| compound | symmetry | expt. | functional | result |
|---|---|---|---|---|
| iron(II) molybdate | C2 | - | DFT-HSE06 | calculated min. direct gap 1.49 eV |
| wurtzite magnesium selenide | P6_3mc | MgSe (zincblende, F-43m): band gap = 4.0 eV | DFT-HSE06 | calculated min. direct gap 3.64 eV |
| C12H12Cu2N2O10 | P-1 | - | DFT-HSE06 | calculated min. direct gap 2.54 eV |
| Li6CaBr8 | Fm-3m | - | DFT-r2SCAN | calculated min. direct gap 5.63 eV |
| GdBi2O4I | P4/mmm | - | DFT-HSE06 | calculated min. direct gap 2.61 eV; calculated E_gap with SO coupling 1.70 eV |
| Co2Se2BrCl | Pmm2 | - | DFT-HSE06 | calculated min. direct gap 0.61 eV |